Calculations on KFeTi2O6 (space group C2/c) with r2SCAN+U yield a hole effective mass at 6 degrees from the direction perpendicular to the bc plane of 5.5 m_e, an effective hole mass parallel to b of 13 m_e and a m* of holes at 6° from the c-axis of 20 m_e.

Calculations on MgRh4In3 (space group I4/mmm) with DFT (r2SCAN) yield a lightness (L*) of 78, a CIE a* of -1, a CIELAB yellow-blue coordinate b* of 4 and a CIELAB chroma C* of 4.

With r2SCAN with HSE06 band edges, we obtain for Cl on the O site (Cl$_{O}$) in Li$_2$(OH)I (space group Pnma) (growth conditions most conducive to defect formation) a formation energy with the Fermi level at midgap of 3.06 eV.

With DFT (r2SCAN), we obtain for HfNiSi3 (space group Cmmm) an avg. Im ε$_{inter}$ for λ from 800 to 2500 nm of 37.

Calculations on FeC$_2$N$_2$Se$_2$ (space group C2/m) with rVV10 (remark: not the ground state) yield a total magnetic moment per atom of 0.6 μB/atom.

With hybrid DFT (HSE06), we obtain for As substituting for N in MgNi2AuN (space group P4/mmm) (16.7% As) a DOS within ~0.4 eV of E$_F$ of 0.294 states/eV per atom.

With r2SCAN+U, we obtain for SrFeF$_5$ (space group Immm) a calculated band gap E$_g$ of 3.7 eV.

With r2SCAN+D3(BJ), we obtain for ordered SnS$_{1.5}$Te$_{0.5}$ (space group P-3m1) a crystallographic density D$_x$ of 4.969 g/cm^3, a nearest-neighbor distance averaged over all atoms of 2.644 Å, an a of 7.538 Å, a length of lattice vector c of 6.264 Å and an avg. distance from Te to its 3 NNs of 2.861 Å.

Calculations on Sb$_3$Al$_2$N$_5$ (space group I-4m2) with AM05 (remark: doubtful: it includes the strain energy of another functional's geometry) yield a ΔE$_f$ of 0.0 eV/atom.

With r2SCAN+rVV10, we obtain for GeVTe$_6$ (space group C2/m) a magnetic ordering temperature in the mean-field approximation of 115 K, a Weiss temperature θ$_W$ of 95 K, a spin-wave bandwidth of 113 meV and a maximum spin-wave velocity of 10 km s⁻¹.

Calculations on amorphous Ta$_{0.71}$N$_{0.29}$ with DFT (r2SCAN) (remark: a learned potential made the glass; some cells are partly ordered; not converged) yield a Seebeck coefficient at 300 K of -3.5 μV/K.

With DFT (r2SCAN), we obtain for Mg$_3$TiPd$_4$ (space group P4/mmm) a C$_{11}$ of 107 GPa, a C$_{12}$ of 104 GPa, a C$_{13}$ of 97.7 GPa, a C$_{33}$ of 129 GPa, a C$_{44}$ of 58.0 GPa and a C$_{66}$ of 58.9 GPa.

Calculations on BaLu$_2$O$_4$ (space group Fd-3m) with r2SCAN+D3(BJ)-ATM (remark: without LO-TO splitting) yield a maximum zone-center phonon frequency (no LO-TO splitting) of 597 cm^-1.

With EAM (force field), we obtain for the (100) surface of PtPd3Ag2 (space group P21/m) (7.9 Å film) a surface energy γ of 1.7 J m⁻².

With DFT (r2SCAN), we obtain for Sc$_4$BCl$_6$ (space group Pbam) (600 K) (remark: metallic, and in good metals electrons carry most of the heat; the lattice part leaves out scattering by electrons, so may be too high) a κ$_L$ ∥ a (within one 100 nm grain) of 0.84 W m⁻¹ K⁻¹, a b-axis lattice thermal conductivity of a single 100 nm grain of 0.88 W m⁻¹ K⁻¹ and an intragranular κ$_{lat}$ along the c axis (grain size 100 nm) of 4.0 W m⁻¹ K⁻¹.

With hybrid DFT (HSE06), we obtain for the vacancy–N complex (V$_{C}$–N$_{C}$) in 3C-SiC a binding energy (isolated defects minus complex) for p-type limit, E$_F$ = E$_v$ of -0.89 eV, a binding energy (isolated defects minus complex) for E$_F$ = E$_v$ + E$_g$/2 of -0.89 eV, a binding energy (isolated defects minus complex) for n-type limit, E$_F$ = E$_c$ of 0.54 eV and a binding energy (isolated defects minus complex) for neutral defects of 0.47 eV.

Calculations on C$_2$H$_5$N$_4$O$_3$PZn (space group C2/c) with r2SCAN+rVV10 yield a C$_{11}$ of 23.9 GPa, a C$_{12}$ of 13.3 GPa, a C$_{13}$ of 14.9 GPa, a C$_{22}$ of 106 GPa, a C$_{23}$ of 15.9 GPa and a C$_{33}$ of 39.6 GPa.

Measurements on YbIn2S4 (hexagonal) find a density of 5.46 g/cm³ (single crystal, X-ray density). With DFT (r2SCAN), we obtain for YbIn$_2$S$_4$ (space group Cccm) an E above hull of 66 meV atom⁻¹, a cohesive energy (E$_{coh}$) of 3.85 eV/atom, a crystallographic density D$_x$ of 5.28 g/cm^3 and a formation energy E$_f$ calculated with spin–orbit coupling (SOC) of -1.176 eV/atom.

With r2SCAN with HSE06 band edges, we obtain for Pr on the Sr site (Pr$_{Sr}$) in SrCuScSe$_3$ (space group P2$_1$/m) (growth conditions most conducive to defect formation) a ΔE$_f$(q = +1) with the Fermi energy at the VBM of -0.27 eV and a ΔE$_f$(q = 0) with the Fermi energy at the VBM of 1.00 eV.

Calculations on Mg on the Cu site (Mg$_{Cu}$) in Cu$_2$Al$_2$Te$_3$Se (space group C2) (growth conditions most conducive to defect formation) with r2SCAN+rVV10 with HSE06 band edges yield a formation energy with the Fermi level at midgap of 1.26 eV.

Calculations on Nb3Mo5 (space group Imm2) with DFT (r2SCAN) yield a lightness (L*) of 82, a CIE a* of -1, a CIELAB yellow-blue coordinate b* of 1 and a CIELAB chroma C* of 1.

Calculations on AsSI (space group C2/m) (constrained to the SbSI lattice) with MACE-MPA-0+D3(BJ) (machine-learned potential) (remark: without LO-TO splitting) yield a maximum zone-center phonon frequency (no LO-TO splitting) of 360 cm^-1.

With r2SCAN shifted to the HSE06 gap, we obtain for CsHgAsO4 (space group P-1) a refractive index n for 589 nm light polarised at 35° to the c axis of 1.75, a RI at 589 nm (vibration direction 30° from b) of 1.75 and a refractive index at 589 nm in a direction 24° from the a axis of 1.88.

Calculations on La5AuGa4Al15 (space group I4mm) with DFT (r2SCAN) (remark: metallic, and in good metals electrons carry most of the heat) yield a K/μ of 2.22, a longitudinal sound velocity v$_L$ of 5.00 km s⁻¹, a S-wave velocity V$_S$ of 2.65 km s⁻¹, a mean sound velocity v$_m$ of 2.96 km s⁻¹, a Debye temperature of 321 K and a minimum phonon thermal conductivity of 0.76 W m⁻¹ K⁻¹.